Computed values

HSE06 hybrid DFT predicts that CdMn3Se2Te2 (R3m, No. 160) (remark: not the ground state) has a cell volume (hexagonal axes) of 724.3 Å³ and a number of formula units Z of 3. OFR2 gives BaMgCu2P2 (P-3m1, No. 164) a cell volume (6 atoms) of 109.8 Å³. r2SCAN meta-GGA gives CdAl2SeS3 (Pc, No. 7) a cell volume of 332.8 Å³ and a number of atoms in the cell of 14. HSE06 hybrid DFT gives Ba5Cd (C2/m) a cell volume of 688.7 Å³ and a number of formula units Z of 2. PET-OMat-S (machine-learned potential) gives Nb2CSb (R-3m, No. 166) a cell volume (hexagonal axes) of 195.0 Å³ and a number of atoms in the cell of 12. MACE-MPA-0 (machine-learned potential) predicts that La2CrIr3P4 (P-4m2) has a cell volume (Z = 1) of 172.8 Å³. r2SCAN meta-GGA gives NbP (I41md) a cell volume of 127.5 Å³ and a number of formula units Z of 4. r2SCAN meta-GGA gives CaLaPuN3 (P21/m) a cell volume (12 atoms) of 196.1 Å³. DFT (PBE) gives ZrNbO4 (P4/mmm, No. 123) a cell volume (6 atoms) of 65.35 Å³. r2SCAN+U predicts that BiBeNiO4 (Pnma, No. 62) has a cell volume (28 atoms) of 332.4 Å³. PBE+U predicts that Eu2Ru3Ga5 (Ibam, No. 72) has a cell volume of 769.6 Å³ and a number of atoms in the cell of 40. r2SCAN+U+rVV10 predicts that MnPO4·6H2O (P1, No. 1) has a cell volume of 187.2 Å³ and a number of formula units Z of 1.